DFT results

Within HSE06+D3(BJ), C2H2N4O12 (P21/c) (-1.2% biaxial strain in the (010) plane) is found to have a theoretical band gap of 5.91 eV.
Within r²SCAN, tetragonal AuV₇ (I4/mmm, #139) is found to have a reflectance at 450 nm of 55 %, a reflectance at 550 nm of 56 %, a reflectance at 633 nm of 62 % and a reflectance at 650 nm of 62 %.
Within r2SCAN+U, NaNiGaF6 (P42nm) is found to have a paramagnetic Curie–Weiss temperature of -2.5 K.
cubic cesium hexafluorotantalate(V) (CsTaF₆) (Fm-3m, #225) was studied in PBEsol+D3(BJ)-ATM, where its static dielectric constant equals 3.6.
Within r²SCAN, rhombohedral Pd₆Sr₂BAs (R-3m, #166) is found to have a d_NN(Pd–B) of 2.10 Å, a d_NN(Pd–As) of 2.55 Å and a d_NN(Sr–Pd) of 3.10 Å.
Within r2SCAN+rVV10, orthorhombic SnCdCu₂Te₂S₂ (Fmm2, #42) is found to have a Cu-projected mean phonon frequency of 113 1/cm, a Cd-projected mean phonon frequency of 95 1/cm, a Sn-projected mean phonon frequency of 134 1/cm, a Te-projected mean phonon frequency of 117 1/cm and a S-projected mean phonon frequency of 241 1/cm.
the tetragonal ordered In₀.₆Ga₀.₄Te(100) surface (I4/mmm, #139) (8.6-Å-thick slab) was studied in PET-OMat-S (machine-learned potential), where its surface formation energy equals 0.16 J m⁻².
Within r²SCAN, NiRh2Be6 (P-3m1) is found to have a magnetization M of 0.00 Bohr magnetons per atom.
Within r²SCAN, hexagonal GaMgGd (P-62m, #189) is found to have a compression modulus of 62 GPa.
The point defect Si_Ga in hexagonal GaNa₃K₆Sb₄ (P6₃/mmc, #194) (optimal growth conditions for forming the defect) was studied in r2SCAN+rVV10 with HSE06 band edges, where its midgap formation energy equals 0.11 eV.
Within HSE06, La3AsS2 (Immm) is found to have a theoretical band gap of 0.00 eV.
Within r2SCAN+rVV10, trigonal InSrRbCl₆ (P-31c, #163) is found to have a centre of gravity of the occupied Cl 3p states with respect to the top of the valence band of -0.83 eV.
Within HSE06, S_O–V_O in beta-gallium(III) oxide is found to have a metastable transition level ε(4+/3+) measured from the VBM of 2.10 eV, a metastable transition level ε(4+/3+) measured down from the CBM of 2.09 eV, a metastable transition level ε(3+/2+) measured from the VBM of 0.13 eV, a metastable transition level ε(3+/2+) measured down from the CBM of 4.06 eV, a metastable transition level ε(2+/+) measured from the VBM of 3.58 eV and a metastable transition level ε(2+/+) measured down from the CBM of 0.60 eV.
Ba4In2Te2S5 (P4/mbm) (at 600 K) was studied in r2SCAN+rVV10, where its upper cut-off frequency enclosing 50% of the integrated spectral thermal conductivity κ(ω) for 100 nm grains equals 35 1/cm and its upper cut-off frequency enclosing 90% of the integrated spectral thermal conductivity κ(ω) for 100 nm grains equals 92 1/cm.
NbCu2Al (Fm-3m) was studied in PBEsol, where its formation energy equals -0.07 eV atom⁻¹.
CrMn3Ir12 (P4/mmm) was studied in r²SCAN, where its principal component of the electric field gradient at the chromium site equals -0.41 ×10²¹ V/m², its η of the EFG at Cr equals 0.00, its absolute value of eQV_zz/h at the chromium nucleus equals 1.48 MHz and its highest pure quadrupole resonance frequency of chromium equals 0.742 MHz.
antiperovskite Mn3SnN (Pm-3m) was studied in r²SCAN, where its volumetric mass density equals 7.24 g/cm³, its formation energy with respect to competing phases equals -8 meV atom⁻¹, its E_coh equals 3.88 eV atom⁻¹ and its D(E_F) equals 0.32 per eV per atom.
Within r2SCAN+rVV10, a film of Pd₃S(001) on Au₂O₃(110) is found to have a minimum distance across the interface d_min of 1.99 Å and an interface dipole potential of -1.77 eV.
triclinic Sn₂NpLiCl₈ (P-1, #2) was studied in r2SCAN+rVV10, where its formation energy equals -1.72 eV atom⁻¹.
Within r²SCAN, Sr4Zr4O11 (Pm) is found to have a formation energy of -3.41 eV atom⁻¹.
Within r2SCAN shifted to the HSE06 gap, tetragonal Ta₂BaCs₂O₇ (I4/mmm, #139) is found to have an ordinary refractive index at 589 nm of 2.03 and a c-axis refractive index at 589 nm of 2.07.
Within r²SCAN, orthorhombic HoSeO₃Cl (Pnma, #62) (T = 600 K) is found to have a median v_g of heat-carrying phonons along the κ_max direction of 2.3 km s⁻¹ and a median relaxation time of heat-carrying phonons along the highest-κ direction of 2.6 ps.
Within r²SCAN, the monoclinic V₂P₅O₁₆(011) surface (P2/c, #13) (terminated by O over O (out of PO), O, P (out of PO) and PO) is found to have a surface formation energy of 0.95 J m⁻².
rhombohedral AlHgPSe (R3m, #160) was studied in r²SCAN, where its lowest zone-centre optic mode frequency (negative when imaginary) equals 43.09 1/cm, its isotropic average of the lattice thermal conductivity tensor at 300 K equals 3.364 W/m·K and its lattice thermal conductivity perpendicular to the c axis at 300 K equals 3.964 W/m·K.
Within r²SCAN, orthorhombic CA2 (CaAl₄O₇) (Pmn2₁, #31) (remark: signs depend on the cell's orientation) is found to have a Pockels coefficient r33 of 4.51 pm/V, a Pockels coefficient r51 of 1.20 pm/V, a Pockels coefficient r23 of 0.80 pm/V, a Pockels coefficient r13 of 0.59 pm/V and a Pockels coefficient r42 of -0.12 pm/V.
Within HSE06, cubic Hg₃AsO₄Cl (P2₁3, #198) is found to have a theoretical band gap of 3.34 eV.
tetragonal GaPdZr₄ (I422, #97) was studied in r²SCAN, where its zirconium 4d occupation number per atom equals 3.0, its normalized first moment of the occupied Zr 4d projected density of states about E_F equals -1.38 eV, its palladium 4d occupation number per atom equals 9.1, its normalized first moment of the occupied Pd 4d projected density of states about E_F equals -4.12 eV, its gallium 4s occupation number per atom equals 1.2 and its normalized first moment of the occupied Ga 4s projected density of states about E_F equals -6.76 eV.
Within r²SCAN, CaPdAuGe (P4/nmm) is found to have a density of electronic states at ε_F of 0.45 per eV per atom.
Within r2SCAN with spin–orbit coupling, free holes in monoclinic gold(I) fluoride (AuF) (P2₁/m, #11) (remark: The undoped crystal's own electrons and holes change the coefficient by 10 μV/K or more up to 10²⁰ per cm³ at 300 K, up to 10²⁰ at 600 K and up to 10²⁰ at 900 K, and the second set's often at heavier doping and lower temperature too. Those values hang on the overlap, and on giving electrons and holes the same relaxation time. r2SCAN can close a real gap. HSE06 gives these bands a gap of 0.23 eV) is found to have a (PF/τ)_max (300 K) of 2.9 ×10¹⁰ W/(m K² s), a (PF/τ)_max (600 K) of 6.3 ×10¹⁰ W/(m K² s) and a (PF/τ)_max (900 K) of 8.8 ×10¹⁰ W/(m K² s).
AlB2-type MgB2 (P6/mmm) was studied in r2SCAN+rVV10, where its volumetric mass density equals 2.67 g/cm³, its formation energy with respect to competing phases equals -34 meV atom⁻¹, its E_coh equals 4.99 eV atom⁻¹ and its D(E_F) equals 0.22 per eV per atom. When it is measured, the density is 2.57 g/cm³ and the cohesive energy is 323.3 kcal/mol (derived from formation enthalpy at 298 K).
Within r²SCAN, type-B CoSi₂ contact on Si(111), CoSi₂(111)∥Si(111), with S dopant atoms on interfacial Si sites (1.95×10¹⁴ atoms/cm²) (remark: the contact is strongly strained; a lone dopant may differ; an idealized interface; this method failed its lab check) is found to have a dopant segregation energy (interface minus Si bulk) of -1.59 eV and a segregation energy from bulk CoSi₂ of -1.72 eV.
Within r²SCAN, orthorhombic SnAu₅La₆ (Cmmm, #65) is found to have a CIELAB lightness L* of 80, a color coordinate a* of 2, a CIE b* of 8 and a C* of 8.